Calculated properties

* orthorhombic Pd5Eu in #65: MACE-MPA-0 (machine-learned potential) unit cell volume 227.2 Å³, number of atoms in the cell 12
* IrRh3 in I4/mmm: GGA-PBEsol unit cell volume 109.0 Å³, number of atoms in the cell 8, volume per atom 13.62 Å³
* orthorhombic AuPdBa2 in #38: r²SCAN volume of the unit cell 258.0 Å³, number of atoms in the cell 8, volume per atom 32.25 Å³
* monoclinic AlGa5N5Sb in #8: SevenNet-l3i5 (machine-learned potential) unit-cell volume 355.0 Å³, number of formula units Z 2
* rhombohedral HfZrSn2O6 in #160: GGA-PBEsol volume of the conventional unit cell (hexagonal axes) 430.0 Å³, number of atoms in the cell 30, volume per atom 14.33 Å³
* cubic perovskite NbCaO3: GGA-PBE cell volume (5 atoms) 65.06 Å³
* monoclinic NbGdS4 in #15: SevenNet-l3i5 (machine-learned potential) cell volume V 537.7 Å³, number of formula units Z 4
* BaSrTi2O6 in R3m: GGA-PBEsol volume of the unit cell (hexagonal axes, 30 atoms) 370.3 Å³